{"compound": "Ba2SnVO6", "space_group": "I4/mmm", "method": "r²SCAN+U", "effective mass of electrons [m₀]": 4.00}
{"compound": "I4/mmm HfH2(112) on Pnna GeAsSe(001)", "method": "r²SCAN+rVV10", "remark": "this method failed a lab check: work of separation", "work of separation (WoS) [J m⁻²]": 1.19}
{"compound": "Hf3Zr3FeGa2", "space_group": "P-62m", "method": "r2SCAN", "absolute local spin moment on Fe including SOC [Bohr magnetons]": 1.35}
{"compound": "ZnInON", "space_group": "Pmc21", "method": "r²SCAN shifted to the HSE06 gap", "refractive index for 589 nm light polarised parallel to the a-axis": 2.28, "refractive index n_b at 589 nm": 2.38, "refractive index along the c axis at 589 nm": 2.54}
{"compound": "rosenhahnite (Ca3Si3O8(OH)2)", "method": "r2SCAN", "B/G": 1.76, "v_l [km s⁻¹]": 7.04, "transverse sound velocity [km s⁻¹]": 4.00, "average speed of sound [km s⁻¹]": 4.45, "Θ_D [K]": 585, "minimum lattice thermal conductivity κ_min [W m-1 K-1]": 1.6}
{"compound": "Zr3Zn4Ga2", "space_group": "C2/m", "method": "r2SCAN", "average interband ε₂ between 800 and 2500 nm": 22}
{"compound": "Ca4BiS2", "space_group": "Cmcm", "method": "r²SCAN+rVV10", "distance to the convex hull [meV per atom]": 78, "atomization energy per atom [eV atom⁻¹]": 4.25, "crystallographic density D_x [g cm⁻³]": 3.73, "ΔH_f (incl. SOC) [eV atom⁻¹]": -1.735}
{"compound": "Cu2Mn(PO4)2", "space_group": "P-1", "method": "r²SCAN+U", "shear modulus [GPa]": 39, "Young's modulus (Y) [GPa]": 102}
{"compound": "Lu3Au3Sb4", "space_group": "I-43d", "system": "for T = 300 K", "method": "r2SCAN", "force from third-order IFCs as % of that from second-order IFCs at classical thermal displacements": 20, "percent of heat-carrying phonon scattering due to four-phonon processes": 6, "percentage of lattice thermal conductivity from wave-like tunnelling": 13}
{"compound": "Ca4PI5", "space_group": "C2/m", "method": "PBEsol", "V/N [Å³/atom]": 34}
{"compound": "sodium magnesium fluoride", "space_group": "Pnma", "system": "temperature: 300", "method": "r2SCAN", "r2SCAN BTE lattice thermal conductivity along c at room temperature [W m-1 K-1]": 3.88}
{"compound": "BaZrN2(001) [P4/nmm] deposited on BaSnO3(100) [Pm-3m]", "method": "r²SCAN+rVV10 with HSE06 band edges", "VBO (BaZrN2 − BaSnO3) [eV]": 1.64, "CBO (BaZrN2 − BaSnO3) [eV]": 1.04}